Computed values

At the DFT-r2SCAN level, CoRhScZr [F-43m] shows a Sc 3d PDOS at EF (states/eV/Sc atom) of 0.25, a Zr 4d PDOS at EF (states/eV/Zr atom) of 0.53, a Co 3d PDOS at EF (states/eV/Co atom) of 0.14 and a Rh 4d PDOS at EF (states/eV/Rh atom) of 0.18.

According to DFT-r2SCAN, LaSc2Y9 [P4/mmm] has a La 5d PDOS at EF (states/eV/La atom) of 1.35, a La 4f PDOS at EF (states/eV/La atom) of 0.15, an Y 4d PDOS at EF (states/eV/Y atom) of 1.02 and a Sc 3d PDOS at EF (states/eV/Sc atom) of 1.02.

According to DFT-r2SCAN, CuGa4IrY2 [Amm2] has an Y 4d PDOS at EF (states/eV/Y atom) of 0.56, an Ir 5d PDOS at EF (states/eV/Ir atom) of 0.34, a Cu 3d PDOS at EF (states/eV/Cu atom) of 0.077, a Ga 4s PDOS at EF (states/eV/Ga atom) of 0.024 and a Ga 4p PDOS at EF (states/eV/Ga atom) of 0.24.

According to DFT-r2SCAN, GaPdSb [P42/mmc] has a Pd 4d PDOS at EF (states/eV/Pd atom) of 0.22, a Ga 4s PDOS at EF (states/eV/Ga atom) of 0.14, a Ga 4p PDOS at EF (states/eV/Ga atom) of 0.28, a Sb 5s PDOS at EF (states/eV/Sb atom) of 0.085 and a Sb 5p PDOS at EF (states/eV/Sb atom) of 0.32.

According to DFT-r2SCAN, AgCaGa6 [P4/mmm] has a Ca 3d PDOS at EF (states/eV/Ca atom) of 0.26, an Ag 4d PDOS at EF (states/eV/Ag atom) of 0.037, a Ga 4s PDOS at EF (states/eV/Ga atom) of 0.061 and a Ga 4p PDOS at EF (states/eV/Ga atom) of 0.22.

According to DFT-r2SCAN, Ru2TaZn [P4/mmm] has a Ta 5d PDOS at EF (states/eV/Ta atom) of 0.25, a Ru 4d PDOS at EF (states/eV/Ru atom) of 0.88 and a Zn 3d PDOS at EF (states/eV/Zn atom) of 0.041.

According to DFT-r2SCAN, Co2IrZr2 [Immm] has a Zr 4d PDOS at EF (states/eV/Zr atom) of 0.79, a Co 3d PDOS at EF (states/eV/Co atom) of 0.59 and an Ir 5d PDOS at EF (states/eV/Ir atom) of 0.46.

At the DFT-r2SCAN level, Cr4MoRu [F-43m] shows a Mo 4d PDOS at EF (states/eV/Mo atom) of 1.03, a Cr 3d PDOS at EF (states/eV/Cr atom) of 0.82 and a Ru 4d PDOS at EF (states/eV/Ru atom) of 1.17.

According to DFT-r2SCAN, Cu4PdZn4 [I4/mmm] has a Pd 4d PDOS at EF (states/eV/Pd atom) of 0.19, a Cu 3d PDOS at EF (states/eV/Cu atom) of 0.093 and a Zn 3d PDOS at EF (states/eV/Zn atom) of 0.007.

According to DFT-r2SCAN, LaScCu2Ge2 [P-3m1] has a La 5d PDOS at EF (states/eV/La atom) of 0.64, a La 4f PDOS at EF (states/eV/La atom) of 0.033, a Sc 3d PDOS at EF (states/eV/Sc atom) of 0.56, a Cu 3d PDOS at EF (states/eV/Cu atom) of 0.098, a Ge 4s PDOS at EF (states/eV/Ge atom) of 0.007 and a Ge 4p PDOS at EF (states/eV/Ge atom) of 0.15.

According to DFT-r2SCAN, Nb2VRh9 [P4/mmm] has a Nb 4d PDOS at EF (states/eV/Nb atom) of 0.24, a V 3d PDOS at EF (states/eV/V atom) of 0.50 and a Rh 4d PDOS at EF (states/eV/Rh atom) of 0.47.

At the DFT-r2SCAN level, NbO12Sc6 [R-3] shows a Sc 3d PDOS at EF (states/eV/Sc atom) of 0.043, a Nb 4d PDOS at EF (states/eV/Nb atom) of 0.034 and an O 2p PDOS at EF (states/eV/O atom) of 0.65.

According to DFT-r2SCAN, Ni4Pt5 [I4/mmm] has a Ni 3d PDOS at EF (states/eV/Ni atom) of 1.55 and a Pt 5d PDOS at EF (states/eV/Pt atom) of 0.75.

According to DFT-r2SCAN, Al2Pd8Ta [Immm] has a Ta 5d PDOS at EF (states/eV/Ta atom) of 0.75, a Pd 4d PDOS at EF (states/eV/Pd atom) of 0.16 and an Al 3p PDOS at EF (states/eV/Al atom) of 0.34.

At the DFT-r2SCAN level, HfScZr [I4mm] shows a Sc 3d PDOS at EF (states/eV/Sc atom) of 1.26, a Hf 5d PDOS at EF (states/eV/Hf atom) of 1.19 and a Zr 4d PDOS at EF (states/eV/Zr atom) of 1.20.

At the r2SCAN+rVV10 level, Pt2SbTe3 [P-3m1] shows a Pt 5d PDOS at EF (states/eV/Pt atom) of 0.13, a Sb 5s PDOS at EF (states/eV/Sb atom) of 0.024, a Sb 5p PDOS at EF (states/eV/Sb atom) of 0.67, a Te 5s PDOS at EF (states/eV/Te atom) of 0.019 and a Te 5p PDOS at EF (states/eV/Te atom) of 0.26.